{"compound": "Ag2Li3O4", "space_group": "C2/m, monoclinic", "method": "DFT (PBEsol)", "DOS within ~0.4 eV of EF [states/eV per atom]": 0.430}
{"compound": "Cs2GeI2Cl4", "space_group": "I4/mmm, tetragonal", "method": "r2SCAN meta-GGA", "E_f [eV atom⁻¹]": -1.4}
{"compound": "WV2SnSrO11", "space_group": "Cc, monoclinic", "method": "r2SCAN meta-GGA", "bulk elastic modulus [GPa]": 61}
{"compound": "Bi2CdO4", "space_group": "C2/m, monoclinic", "method": "DFT (PBEsol)", "calculated direct band gap [eV]": 1.859}
{"compound": "YAl7N8", "space_group": "Cm", "method": "r2SCAN meta-GGA", "Y 4d orbital occupancy per atom": 1.5, "centroid of the occupied Y 4d PDOS (E_VBM = 0) [eV]": -2.45, "Al 3p orbital occupancy per atom": 0.8, "centroid of the occupied Al 3p PDOS (E_VBM = 0) [eV]": -3.12, "N 2p orbital occupancy per atom": 4.5, "centroid of the occupied N 2p PDOS (E_VBM = 0) [eV]": -2.39}
{"compound": "Ti2Cs5S6", "space_group": "C2/c, monoclinic", "method": "r2SCAN+rVV10", "average Bader charge of Cs [e]": 0.81, "average Bader charge of Ti [e]": 1.71, "average Bader charge of S [e]": -1.24}
{"compound": "ordered W0.5Mo1.5Nb", "space_group": "Amm2, orthorhombic", "method": "DFT (PBEsol)", "polycrystalline P-wave velocity [km s⁻¹]": 5.937, "transverse wave speed cT in a polycrystalline solid [km s⁻¹]": 3.105, "Debye temperature derived from elastic moduli [K]": 410.1}
{"compound": "Na2Ge2O5", "space_group": "C2/m, monoclinic", "method": "BEEF-vdW", "direction-averaged hole mass mh (harmonic mean) [m0]": 2.857}
{"compound": "Nb2IrPt5", "space_group": "I4/mmm", "system": "-1% uniaxial strain along [100]", "method": "HSE06 hybrid DFT", "calculated band gap Eg [eV]": 0.0}
{"compound": "AgYS2", "space_group": "C2/m, monoclinic", "method": "DFT (PBEsol)", "calculated band gap Eg [eV]": 2.0}
{"compound": "CuPdCo4", "space_group": "P-6, hexagonal", "system": "on the lattice of Co4NiCu", "method": "HSEsol", "DOS within ~0.2 eV of EF [states/eV per atom]": 0.400, "spin polarization near the Fermi level [%]": -47.24, "largest atomic spin magnetic moment [μB]": 2.116}
{"compound": "Bi2La6As3Te", "space_group": "C2/m, monoclinic", "method": "r2SCAN+rVV10", "ωp [eV]": 2.61, "rms Fermi velocity ⟨v_F²⟩^(1/2) [×10⁵ m/s]": 5.96, "ρ·λ [×10⁻¹⁶ Ω m²]": 43.6, "minimum plasma energy ħω_p [eV]": 2.44, "max. plasma freq. [eV]": 2.73, "resistivity–mean free path product along the best axis [×10⁻¹⁶ Ω m²]": 39.6}
{"compound": "Ti2FrBr7", "space_group": "P2_1/m, monoclinic", "method": "r2SCAN+U+rVV10", "ΔE_hull [meV/atom]": 0.0, "crystallographic density Dx [g cm⁻³]": 4.64, "spin-orbit-corrected formation energy per atom [eV atom⁻¹]": -1.583}
{"compound": "AmScRa2O6", "space_group": "Fm-3m, cubic", "method": "r2SCAN meta-GGA", "modulus of the Am atomic spin moment with SO coupling [μB]": 3.77}
{"compound": "Fe15Mn2Sm2", "space_group": "R-3m, rhombohedral", "method": "r2SCAN meta-GGA", "modulus of rigidity [GPa]": 48}
{"compound": "(100) Pd3Pt2Fe4 surface", "space_group": "C2/m, monoclinic", "system": "16.0 Å film", "method": "HSE06 hybrid DFT", "remark": "doubtful: it includes the strain energy of another functional's geometry", "E_surf [J m⁻²]": 1.8}
{"compound": "V2GaAl2", "space_group": "C2/c", "method": "r2SCAN meta-GGA", "average Bader charge of V [e]": 0.36, "average Bader charge of Ga [e]": -1.02, "average Bader charge of Al [e]": 0.15}
{"compound": "chalcopyrite ZnGeN2", "method": "r2SCAN meta-GGA", "ΔE_hull [meV/atom]": 6, "cohesive energy Ec [eV atom⁻¹]": 4.06, "crystallographic density Dx [g cm⁻³]": 6.09}
{"compound": "Sn3AuBa3", "space_group": "C2/m, monoclinic", "method": "r2SCAN meta-GGA", "ωp [eV]": 1.80, "rms Fermi velocity ⟨v_F²⟩^(1/2) [×10⁵ m/s]": 3.37, "ρ·λ [×10⁻¹⁶ Ω m²]": 55.9, "minimum plasma energy ħω_p [eV]": 0.80, "max. plasma freq. [eV]": 2.64, "resistivity–mean free path product along the best axis [×10⁻¹⁶ Ω m²]": 29.7}
{"compound": "Sc4CSb2N", "space_group": "P-3m1", "method": "r2SCAN meta-GGA", "Sc 3d projected DOS at the Fermi level (states/eV per Sc atom)": 0.75, "C 2p projected DOS at the Fermi level (states/eV per C atom)": 0.029, "Sb 5s projected DOS at the Fermi level (states/eV per Sb atom)": 0.017, "Sb 5p projected DOS at the Fermi level (states/eV per Sb atom)": 0.40, "N 2p projected DOS at the Fermi level (states/eV per N atom)": 0.066}
{"compound": "Al5Pt2Mg", "space_group": "Immm, orthorhombic", "method": "r2SCAN meta-GGA", "Vzz at the Mg nucleus [×10²¹ V/m²]": 2.82, "electric field gradient asymmetry η at the magnesium nucleus": 0.49, "Mg NQCC (absolute value) [MHz]": 13.6, "highest Mg NQR frequency [MHz]": 3.90}
{"compound": "rutile TiO2", "system": "Ti vacancy defect, in the growth that favours it most", "method": "r2SCAN with HSE06 band edges", "formation energy (EF = Eg/2) [eV]": 2.92}
{"compound": "Eu2BaI6", "space_group": "P-31m, trigonal", "method": "r2SCAN+rVV10", "electron effective mass in the ab plane [m0]": 0.59, "me* along c [m0]": 1.0}
{"compound": "CuYSe2", "space_group": "P2/m, monoclinic", "method": "DFT (PBEsol)", "remark": "doubtful", "mean electronic dielectric constant ε∞": 10.53, "isotropic average of the lattice thermal conductivity tensor at 300 K [W/m-K]": 2.890, "mean phonon thermal conductivity κph at 300 K, excluding phonon-isotope scattering [W/m-K]": 2.907, "polarization-averaged long-wavelength refractive index": 3.245}
{"compound": "W8NbTa2", "space_group": "C2/m, monoclinic", "method": "r2SCAN meta-GGA", "calculated band gap Eg [eV]": 0.0}
{"compound": "Cr2NiAg2Se6", "space_group": "C2/m, monoclinic", "method": "r2SCAN meta-GGA", "Ag-projected mean phonon frequency [1/cm]": 65, "Ni-projected mean phonon frequency [1/cm]": 223, "Cr-projected mean phonon frequency [1/cm]": 212, "Se-projected mean phonon frequency [1/cm]": 141}
{"compound": "AlAg4", "space_group": "P2_13, cubic", "method": "r2SCAN meta-GGA", "density of electronic states at εF [per eV per atom]": 0.25}
{"compound": "AgCuHgGeSe4", "space_group": "I-4", "system": "+0.5% biaxial strain in the (100) plane", "method": "r2SCAN meta-GGA", "remark": "without LO-TO splitting", "highest phonon wavenumber at q = 0 (without LO–TO splitting) [1/cm]": 259}
{"compound": "Sc2NiO5", "space_group": "C2/c, monoclinic", "method": "r2SCAN+U", "crystallographic density Dx [g cm⁻³]": 4.68, "decomposition energy (negative if stable) [meV/atom]": 149}
{"compound": "ordered In0.2Al0.8Sb", "space_group": "Imm2, orthorhombic", "system": "Sb on the In site, in the growth that favours it most", "method": "r2SCAN+rVV10 with HSE06 band edges", "energy of formation for net charge -4 with the electron chemical potential at the VBM [eV]": 8.19}
{"compound": "FeLiGe2O6", "space_group": "C2/c, monoclinic", "method": "r2SCAN+U", "ΔE_hull [meV/atom]": 13, "crystallographic density Dx [g cm⁻³]": 4.63}
{"compound": "BaPt3Cu2", "space_group": "P6/mmm", "method": "DFT-LDA", "E_f [eV atom⁻¹]": -0.5}